a (1 1 0)-oriented cubic radium thallium tantalum oxide Ra₂TlTaO₆ surface (Fm-3m) (d_slab = 6.0 Å) was studied in HSE06, where its calculated Eg^dir equals 1.872 eV.